DFT results

Formula	Space group	Functional	Remark	Result
trilithium tantalate	Pmn21, No. 31	r2SCAN meta-GGA	signs depend on the cell's orientation	second-harmonic coefficient (d31) -0.85 pm/V; second-harmonic coefficient (d32) -0.83 pm/V; second-harmonic coefficient (d33) 0.35 pm/V
LaInTeO6	P312	r2SCAN meta-GGA	signs depend on the cell's orientation	second-harmonic coefficient (d22) -0.77 pm/V
rhombohedral AlBiO3	R3c, No. 161	r2SCAN meta-GGA	signs depend on the cell's orientation	second-harmonic coefficient (d31) -9.07 pm/V; second-harmonic coefficient (d22) -5.57 pm/V; second-harmonic coefficient (d33) -2.09 pm/V
GaPO3Se	P1, No. 1	r2SCAN meta-GGA	signs depend on the cell's orientation	second-harmonic coefficient (d22) -0.29 pm/V; second-harmonic coefficient (d32) 0.24 pm/V; second-harmonic coefficient (d31) -0.24 pm/V; second-harmonic coefficient (d23) 0.22 pm/V
GeNb(PO4)3	R3c	r2SCAN meta-GGA	signs depend on the cell's orientation	second-harmonic coefficient (d33) -3.02 pm/V; second-harmonic coefficient (d22) 1.76 pm/V; second-harmonic coefficient (d31) 1.54 pm/V
SnGaCuSe4	I-4, No. 82	r2SCAN meta-GGA	signs depend on the cell's orientation	second-harmonic coefficient (d14) -102 pm/V; second-harmonic coefficient (d31) 25.5 pm/V
lanthanum carbonate fluoride	P-62m, No. 189	r2SCAN meta-GGA	signs depend on the cell's orientation	second-harmonic coefficient (d11) 0.89 pm/V
C2H6N4O4PRb	Fdd2, No. 43	r2SCAN meta-GGA	signs depend on the cell's orientation	second-harmonic coefficient (d32) -1.07 pm/V; second-harmonic coefficient (d31) 0.84 pm/V; second-harmonic coefficient (d33) 0.04 pm/V
aluminium nitride	-	r2SCAN meta-GGA	signs depend on the cell's orientation	second-harmonic coefficient (d33) -3.64 pm/V; second-harmonic coefficient (d31) -0.04 pm/V
AlGaCu2Te4	I-4, No. 82	r2SCAN meta-GGA	signs depend on the cell's orientation	second-harmonic coefficient (d14) 104 pm/V; second-harmonic coefficient (d31) -1.44 pm/V
Zn2CdMgO4	I-42m, No. 121	r2SCAN meta-GGA	signs depend on the cell's orientation	second-harmonic coefficient (d14) -13.2 pm/V
ordered AlSb0.5As0.5	P-4m2, No. 115	r2SCAN meta-GGA	signs depend on the cell's orientation	second-harmonic coefficient (d31) 39.8 pm/V